DFT results

Task: estimate the DFT-LDA result for Ba2HFBr2 (P-4m2).
Answer: hole mass (harmonic mean over directions) 1.815 m_e

Task: estimate the r²SCAN+rVV10 result for AuGe2Te2 (C2/c).
Answer: reflectance (450 nm) 52 %, reflectance (550 nm) 51 %, reflectance (633 nm) 49 % and reflectance (650 nm) 49 %

Task: estimate the r²SCAN+U result for TiFeZnLaO6 (Pc).
Answer: field gradient Vzz (La) 11.6 ×10²¹ V/m², field gradient's asymmetry (La) 0.59, quadrupole coupling size (La) 57.7 MHz, highest NQR line (La) 11.9 MHz, field gradient Vzz (Zn) 11.7 ×10²¹ V/m² and field gradient's asymmetry (Zn) 0.51

Q: What does r²SCAN+rVV10 give for PdIrLa4Te2 (P2/m)?
A: The field gradient Vzz (Pd) is -1.82 ×10²¹ V/m², the field gradient's asymmetry (Pd) is 0.45, the quadrupole coupling size (Pd) is 29.0 MHz and the highest NQR line (Pd) is 8.38 MHz.

Q: What does PET-OMat-S (machine-learned potential) give for TiNbWAl (P4mm)?
A: The shear modulus (Hill average) is 75.13 GPa, the Young's modulus (Hill average) is 194.5 GPa, the elastic constant C11 is 259.1 GPa, the elastic constant C12 is 123.1 GPa, the elastic constant C13 is 112.5 GPa and the elastic constant C33 is 214.1 GPa.

Task: estimate the r2SCAN meta-GGA result for Al3PdSr3Si2 (P-62m).
Answer: elastic constant (C11) 90.3 GPa, elastic constant (C12) 38.8 GPa, elastic constant (C13) 41.7 GPa, elastic constant (C33) 131 GPa and elastic constant (C44) 58.2 GPa

Task: estimate the PET-MAD-S 1.6 (machine-learned potential) result for Al2Ti (P6222) (cell parameters taken from TiSi2) (remark: without LO-TO splitting).
Answer: top optical phonon 463 cm-1

Task: estimate the r²SCAN+rVV10 result for CuTlKBr6 (P1).
Answer: electron mass (at 19° from [1−1−1]) 5.6 m_e and electron mass (along [111]) 10 m_e